According to r²SCAN, TiAl3-type Pd$_3$In has a partial DOS of Pd 4d states at E$_F$ per eV and Pd atom of 0.27, a partial DOS of In 5s states at E$_F$ per eV and In atom of 0.070 and a partial DOS of In 5p states at E$_F$ per eV and In atom of 0.29.
At the r²SCAN level, orthorhombic CaCd$_4$ (Immm) shows a partial DOS of Ca 3d states at E$_F$ per eV and Ca atom of 0.53 and a partial DOS of Cd 4d states at E$_F$ per eV and Cd atom of 0.004.
At the r²SCAN level, rhombohedral Sc$_8$As$_3$Se$_4$S (R$\bar{3}$m) shows a partial DOS of Sc 3d states at E$_F$ per eV and Sc atom of 0.76, a partial DOS of As 4s states at E$_F$ per eV and As atom of 0.004, a partial DOS of As 4p states at E$_F$ per eV and As atom of 0.059, a partial DOS of Se 4p states at E$_F$ per eV and Se atom of 0.068 and a partial DOS of S 3p states at E$_F$ per eV and S atom of 0.035.
At the r²SCAN level, AgCuOTe (P4/nmm) shows a partial DOS of Ag 4d states at E$_F$ per eV and Ag atom of 0.15, a partial DOS of Cu 3d states at E$_F$ per eV and Cu atom of 0.17, a partial DOS of O 2p states at E$_F$ per eV and O atom of 0.18, a partial DOS of Te 5s states at E$_F$ per eV and Te atom of 0.007 and a partial DOS of Te 5p states at E$_F$ per eV and Te atom of 0.84.
At the r²SCAN level, orthorhombic Ti$_3$Ni$_4$Ge$_2$Si$_2$ (Immm) shows a partial DOS of Ti 3d states at E$_F$ per eV and Ti atom of 0.28, a partial DOS of Ni 3d states at E$_F$ per eV and Ni atom of 0.13, a partial DOS of Ge 4s states at E$_F$ per eV and Ge atom of 0.002, a partial DOS of Ge 4p states at E$_F$ per eV and Ge atom of 0.025 and a partial DOS of Si 3p states at E$_F$ per eV and Si atom of 0.063.
According to r2SCAN+rVV10, monoclinic Sc$_6$Bi$_2$Sb$_3$Te (C2/m) has a partial DOS of Te 5p states at E$_F$ per eV and Te atom of 0.051.
At the r²SCAN level, La5AuGa2 (I4/mcm) shows a partial DOS of La 5d states at E$_F$ per eV and La atom of 1.03, a partial DOS of La 4f states at E$_F$ per eV and La atom of 0.10, a partial DOS of Au 5d states at E$_F$ per eV and Au atom of 0.079, a partial DOS of Ga 4s states at E$_F$ per eV and Ga atom of 0.030 and a partial DOS of Ga 4p states at E$_F$ per eV and Ga atom of 0.35.
According to r²SCAN, orthorhombic Mn$_2$Pd$_3$Pt (Cmmm) has a partial DOS of Mn 3d states at E$_F$ per eV and Mn atom of 0.14, a partial DOS of Pd 4d states at E$_F$ per eV and Pd atom of 0.25 and a partial DOS of Pt 5d states at E$_F$ per eV and Pt atom of 0.42.
At the r²SCAN level, orthorhombic WPt (Amm2) shows a partial DOS of W 5d states at E$_F$ per eV and W atom of 0.68 and a partial DOS of Pt 5d states at E$_F$ per eV and Pt atom of 0.32.
At the r2SCAN+rVV10 level, GdYbSe3 (Cmcm) shows a partial DOS of Gd 5d states at E$_F$ per eV and Gd atom of 0.018, a partial DOS of Gd 4f states at E$_F$ per eV and Gd atom of 0.008, a partial DOS of Yb 5d states at E$_F$ per eV and Yb atom of 0.023, a partial DOS of Yb 4f states at E$_F$ per eV and Yb atom of 1.37 and a partial DOS of Se 4p states at E$_F$ per eV and Se atom of 0.12.
According to r²SCAN, orthorhombic Sr$_5$Mg$_2$In (Pbam) has a partial DOS of Sr 4d states at E$_F$ per eV and Sr atom of 0.75, a partial DOS of In 5s states at E$_F$ per eV and In atom of 0.020 and a partial DOS of In 5p states at E$_F$ per eV and In atom of 0.71.
At the r2SCAN+rVV10 level, orthorhombic Ba$_2$BiSbTe$_5$ (Cmc2$_1$) shows a partial DOS of Te 5p states at E$_F$ per eV and Te atom of 0.058.
At the r²SCAN level, orthorhombic LaAu$_4$Si$_2$ (Cmmm) shows a partial DOS of La 5d states at E$_F$ per eV and La atom of 0.42, a partial DOS of La 4f states at E$_F$ per eV and La atom of 0.12, a partial DOS of Au 5d states at E$_F$ per eV and Au atom of 0.082 and a partial DOS of Si 3p states at E$_F$ per eV and Si atom of 0.27.
At the r²SCAN level, tetragonal Sc$_4$BiSb$_2$ (I$\bar{4}$2d) shows a partial DOS of Sc 3d states at E$_F$ per eV and Sc atom of 0.48, a partial DOS of Bi 6s states at E$_F$ per eV and Bi atom of 0.003, a partial DOS of Bi 6p states at E$_F$ per eV and Bi atom of 0.084, a partial DOS of Sb 5s states at E$_F$ per eV and Sb atom of 0.005 and a partial DOS of Sb 5p states at E$_F$ per eV and Sb atom of 0.075.
At the r²SCAN level, orthorhombic TiCoB (Pnma) shows a partial DOS of Ti 3d states at E$_F$ per eV and Ti atom of 0.64, a partial DOS of Co 3d states at E$_F$ per eV and Co atom of 0.63 and a partial DOS of B 2p states at E$_F$ per eV and B atom of 0.26.
According to r2SCAN+rVV10, monoclinic Bi$_4$InS$_7$ (Cm) has a partial DOS of Bi 6s states at E$_F$ per eV and Bi atom of 0.010, a partial DOS of Bi 6p states at E$_F$ per eV and Bi atom of 0.61, a partial DOS of In 5s states at E$_F$ per eV and In atom of 0.49, a partial DOS of In 5p states at E$_F$ per eV and In atom of 0.057 and a partial DOS of S 3p states at E$_F$ per eV and S atom of 0.14.
According to r²SCAN, orthorhombic Ca$_7$Sn$_2$GeN$_2$ (Cmmm) has a partial DOS of Ca 3d states at E$_F$ per eV and Ca atom of 0.043, a partial DOS of Sn 5s states at E$_F$ per eV and Sn atom of 0.040, a partial DOS of Sn 5p states at E$_F$ per eV and Sn atom of 0.19, a partial DOS of Ge 4s states at E$_F$ per eV and Ge atom of 0.005, a partial DOS of Ge 4p states at E$_F$ per eV and Ge atom of 0.032 and a partial DOS of N 2p states at E$_F$ per eV and N atom of 0.020.
At the r²SCAN level, Sc2Zr3 (R-3m) shows a partial DOS of Sc 3d states at E$_F$ per eV and Sc atom of 1.03 and a partial DOS of Zr 4d states at E$_F$ per eV and Zr atom of 1.28.
According to r2SCAN+rVV10, Y2ScSb3 (C2/m) has a partial DOS of Y 4d states at E$_F$ per eV and Y atom of 0.15, a partial DOS of Sc 3d states at E$_F$ per eV and Sc atom of 0.16, a partial DOS of Sb 5s states at E$_F$ per eV and Sb atom of 0.001 and a partial DOS of Sb 5p states at E$_F$ per eV and Sb atom of 0.084.
At the r²SCAN level, tetragonal LaY$_3$Al$_4$ (P4/mmm) shows a partial DOS of La 5d states at E$_F$ per eV and La atom of 0.39, a partial DOS of La 4f states at E$_F$ per eV and La atom of 0.077, a partial DOS of Y 4d states at E$_F$ per eV and Y atom of 0.37 and a partial DOS of Al 3p states at E$_F$ per eV and Al atom of 0.15.
According to r²SCAN, tetragonal Y$_2$Pt$_4$Ga$_3$Si (P$\bar{4}$m2) has a partial DOS of Y 4d states at E$_F$ per eV and Y atom of 0.50, a partial DOS of Pt 5d states at E$_F$ per eV and Pt atom of 0.16, a partial DOS of Ga 4s states at E$_F$ per eV and Ga atom of 0.027, a partial DOS of Ga 4p states at E$_F$ per eV and Ga atom of 0.28 and a partial DOS of Si 3p states at E$_F$ per eV and Si atom of 0.16.
At the r²SCAN level, Cu3AlTe4 (P-43m) shows a partial DOS of Cu 3d states at E$_F$ per eV and Cu atom of 0.42, a partial DOS of Al 3p states at E$_F$ per eV and Al atom of 0.018, a partial DOS of Te 5s states at E$_F$ per eV and Te atom of 0.007 and a partial DOS of Te 5p states at E$_F$ per eV and Te atom of 0.91.
At the r²SCAN level, tetragonal La$_2$Ir$_4$Ga$_3$Sb (P$\bar{4}$m2) shows a partial DOS of La 5d states at E$_F$ per eV and La atom of 0.50, a partial DOS of La 4f states at E$_F$ per eV and La atom of 0.078, a partial DOS of Ir 5d states at E$_F$ per eV and Ir atom of 0.36, a partial DOS of Ga 4s states at E$_F$ per eV and Ga atom of 0.048, a partial DOS of Ga 4p states at E$_F$ per eV and Ga atom of 0.24 and a partial DOS of Sb 5s states at E$_F$ per eV and Sb atom of 0.019.
At the r²SCAN level, MnCu6Au5 (Immm) shows a partial DOS of Mn 3d states at E$_F$ per eV and Mn atom of 0.45, a partial DOS of Cu 3d states at E$_F$ per eV and Cu atom of 0.11 and a partial DOS of Au 5d states at E$_F$ per eV and Au atom of 0.088.
According to r²SCAN, MgRuIr6 (P4/mmm) has a partial DOS of Ru 4d states at E$_F$ per eV and Ru atom of 0.75 and a partial DOS of Ir 5d states at E$_F$ per eV and Ir atom of 0.70.
According to r2SCAN+rVV10, orthorhombic La$_5$Sn$_2$Sb$_2$ (Cmce) has a partial DOS of La 5d states at E$_F$ per eV and La atom of 1.07, a partial DOS of La 4f states at E$_F$ per eV and La atom of 0.074, a partial DOS of Sn 5s states at E$_F$ per eV and Sn atom of 0.008, a partial DOS of Sn 5p states at E$_F$ per eV and Sn atom of 0.12, a partial DOS of Sb 5s states at E$_F$ per eV and Sb atom of 0.009 and a partial DOS of Sb 5p states at E$_F$ per eV and Sb atom of 0.076.
At the r²SCAN level, cubic SrCu$_7$O$_{12}$ (Im$\bar{3}$) shows a partial DOS of Sr 4d states at E$_F$ per eV and Sr atom of 0.016, a partial DOS of Cu 3d states at E$_F$ per eV and Cu atom of 0.33 and a partial DOS of O 2p states at E$_F$ per eV and O atom of 0.46.
At the r2SCAN+U+rVV10 level, monoclinic Fe(SO$_4$)$_2$ (C2/m) shows a partial DOS of Fe 3d states at E$_F$ per eV and Fe atom of 0.021, a partial DOS of S 3p states at E$_F$ per eV and S atom of 0.002 and a partial DOS of O 2p states at E$_F$ per eV and O atom of 0.20.
According to r²SCAN, tetragonal CuMnS$_2$ (I$\bar{4}$2d) has a partial DOS of Cu 3d states at E$_F$ per eV and Cu atom of 0.46, a partial DOS of Mn 3d states at E$_F$ per eV and Mn atom of 0.30 and a partial DOS of S 3p states at E$_F$ per eV and S atom of 0.48.
According to r2SCAN+rVV10, NaLi2PuBi2 (P-3m1) has a partial DOS of Pu 6d states at E$_F$ per eV and Pu atom of 0.009, a partial DOS of Pu 5f states at E$_F$ per eV and Pu atom of 0.59, a partial DOS of Bi 6s states at E$_F$ per eV and Bi atom of 0.00 and a partial DOS of Bi 6p states at E$_F$ per eV and Bi atom of 0.012.
At the r²SCAN level, triclinic Nb$_9$Te$_8$ (P1) shows a partial DOS of Nb 4d states at E$_F$ per eV and Nb atom of 0.74, a partial DOS of Te 5s states at E$_F$ per eV and Te atom of 0.009 and a partial DOS of Te 5p states at E$_F$ per eV and Te atom of 0.17.
According to r²SCAN, Zn4Ga (C2/m) has a partial DOS of Zn 3d states at E$_F$ per eV and Zn atom of 0.007, a partial DOS of Ga 4s states at E$_F$ per eV and Ga atom of 0.045 and a partial DOS of Ga 4p states at E$_F$ per eV and Ga atom of 0.39.